Calculated properties

| formula | space group | system | theory | remark | result |
|---|---|---|---|---|---|
| A15 Nb3Os | Pm-3n | - | r²SCAN | - | imaginary part of the interband dielectric function at 3 eV 20; imaginary part of the interband dielectric function at 5 eV 15 |
| CsV2O4(IO3)3 | Ima2 | - | r²SCAN | - | n-type DOS effective mass 7.8 m_0; effective density of states in the conduction band at room temperature 5.5e+20 per cm³; energy separation between the two lowest conduction bands 0.00 eV; valence-band hole effective mass 1.5 m_0; hole density-of-states effective mass 3.8 m_0; Nv at room temperature 1.8e+20 per cm³ |
| amorphous tin germanium oxide (Ge/(Sn+Ge) = 0.3) | - | - | r2SCAN+rVV10 | a learned potential made the glass; this method failed its lab check; its conductivities tend to be low | AF thermal conductivity at 600 K 0.809 W/m-K |
| Fe9Al2Pt intermetallic | P-3m1 | on the lattice of Fe9Al2In | PET-OMat-S (machine-learned potential) | - | Hill-averaged shear modulus GH 36.22 GPa; Young's modulus (Voigt–Reuss–Hill average) 99.43 GPa; C11 220.3 GPa; C12 101.9 GPa; C13 71.56 GPa; C33 240.9 GPa |
| 2H-tungsten(IV) selenide | - | antisite Se on the W sublattice (Se_{W}) | DD-RSH-CAM | - | zero-phonon energy for hole capture at a centre of charge -1 0.90 eV; lattice reorganization energy λ (h⁺ capture, initial q = -1) 0.03 eV; peak emission energy Eem for hole capture at charge -1 (if radiative) 0.87 eV; emission FWHM at room temperature for hole capture in charge state -1 0.10 eV |
| NaHClBr | Cm | +0.75% biaxial strain in the (100) plane | r²SCAN | doubtful: two programs disagree under PBEsol; without LO-TO splitting | highest Γ-point phonon frequency 1351 cm-1 |
| trigonal MgBr2(0001)/hexagonal ZnO(0001)A heterostructure | - | - | r2SCAN+rVV10 with HSE06 band edges | - | valence band offset of MgBr2 with respect to ZnO 0.579 eV; conduction band offset of MgBr2 with respect to ZnO 3.52 eV |
| calcium vanadium arsenide CaV2As2 | I4/mmm | - | r²SCAN | - | n(V 3d) per atom summed over filled states 4.0; occupied V 3d band center relative to the Fermi level -1.73 eV; n(As 4s) per atom summed over filled states 1.7; occupied As 4s band center relative to the Fermi level -11.44 eV; n(As 4p) per atom summed over filled states 4.2; occupied As 4p band center relative to the Fermi level -3.50 eV |
| BaCaCoN2 | C2/m | - | r2SCAN shifted to the HSE06 gap | - | calculated absorption edge offset above Eg 0.01 eV; photon energy hν at the 10 per micron onset of direct absorption 2.03 eV; absorption coefficient at 589 nm from direct transitions 13 per μm; limiting efficiency of a 0.5-micrometre-thick solar cell based on the direct absorption spectrum 29.5 % |
| ZrSnS4 | Pmn21 | - | HSE06 | - | calculated direct gap Eg^dir 1.40 eV; calculated band gap in the presence of spin-orbit coupling 0.91 eV; calculated smallest direct gap including spin–orbit coupling (SOC) 1.39 eV |
| CdZr4(PO4)6 | R-3 | electrons | r2SCAN with spin–orbit coupling | The electrons are so heavy that they may hop rather than move in bands, which the calculation assumes | (S²σ/τ)_max at room temperature 0.61 ×10¹⁰ W/(m K² s); (S²σ/τ)_max at T = 600 K 0.34 ×10¹⁰ W/(m K² s); (S²σ/τ)_max at T = 900 K 0.46 ×10¹⁰ W/(m K² s) |
| HgPdP2O7 | C2/c | mobile electrons | r2SCAN with spin–orbit coupling | - | thermoelectric power at room temperature and a carrier density of 1e+18 cm⁻³ -628 uV/K; thermoelectric power at room temperature and a carrier density of 1e+19 cm⁻³ -431 uV/K; thermoelectric power at room temperature and a carrier density of 1e+20 cm⁻³ -239 uV/K; thermoelectric power at room temperature and a carrier density of 1e+21 cm⁻³ -84 uV/K |
| Ti3Cu2 intermetallic | P4/nmm | - | r²SCAN | - | total magnetic moment per atom 0.00 μ_B/atom |
| scandium telluride ScTe2 | Immm | - | r²SCAN | - | volume 27.6 A^3/atom |
| Ni3Pt5 intermetallic | Cmmm | - | r²SCAN | - | theoretical density 17.4 g/cm³ |
| CrP2S6 | R3 | - | r2SCAN+rVV10 | - | theoretical density 2.73 g/cm³ |
| wurtzite magnesium telluride | - | interstitial Mg (Mg_{i}) | HSE06 | - | trap level Et − Ev (+/2+) 2.07 eV; trap depth Ec − Et (+/2+) 1.30 eV; trap level Et − Ev (0/+) 2.60 eV; donor ionization energy (0/+) 0.77 eV |
| Ba2InMoO6 | I4/mmm | - | r2SCAN+U | - | average vibrational frequency of the barium atoms 102 cm-1; average vibrational frequency of the indium atoms 186 cm-1; average vibrational frequency of the molybdenum atoms 259 cm-1; average vibrational frequency of the oxygen atoms 366 cm-1 |
| WPd6Ag intermetallic | P4/mmm | - | r²SCAN | - | g(EF) 0.33 per eV per atom |
| nickel cobalt fluoride NiCo2F6 | P4_2/mnm | at 300 K | r2SCAN+U | - | intragranular κ_lat along the a axis (grain size 100 nm) 6.7 W/m-K; single-grain lattice thermal conductivity κl (b axis, 100 nm grain) 6.7 W/m-K; c-axis lattice thermal conductivity of a single 100 nm grain 11 W/m-K |
| Mg2Zn intermetallic | P-62m | - | r²SCAN | - | shear modulus μ 32.5 GPa; modulus of elasticity 80.4 GPa; lateral contraction ratio ν 0.24; theoretical density 3.31 g/cm³; bulk modulus of elasticity 50.1 GPa; universal elastic anisotropy (AU) 0.23 |
| zinc indium tin oxide ZnIn2SnO6 | R3 | - | AM05 | - | orientationally averaged effective hole mass (harmonic average) 2.067 m_0 |
| beta-strontium disilicide | - | (112)-oriented surface | the study of adsorption in the RPA (on RPBE's orbitals and structures) | - | E_top − E_other for CO (RPA, most favorable other site) -0.10 eV |
| LaPd6In6 intermetallic | Immm | - | r²SCAN | - | optical dielectric constant (real part, 633 nm) -3.7; optical dielectric constant (imaginary part, 633 nm) 19 |